trigonal HgZnSe₂ in No. 156 was studied in vdW-DF3-opt1, where its mean atomic volume equals 25.8 Å³/atom.

rhombohedral Sn₂SiGeSe₆ in No. 146 was studied in vdW-DF3-opt1, where its mean atomic volume equals 24.5 Å³/atom.

hexagonal TaV in No. 194 was studied in r2SCAN meta-GGA, where its mean atomic volume equals 15.8 Å³/atom.

Within r2SCAN meta-GGA, trigonal Fe₂Zn in No. 164 is found to have a mean atomic volume of 12.5 Å³/atom.

rhombohedral Ag₂HfTeO₆ in No. 146 was studied in r2SCAN meta-GGA, where its mean atomic volume equals 13.9 Å³/atom.

monoclinic Cu₂TiO₄ in No. 15 was studied in r2SCAN meta-GGA, where its mean atomic volume equals 11.1 Å³/atom.

Mg2CdHgSe4 in Cm was studied in HSE06 hybrid DFT, where its mean atomic volume equals 27.8 Å³/atom.

CuSbAsO6 in C2/c was studied in r2SCAN+U, where its mean atomic volume equals 10.8 Å³/atom.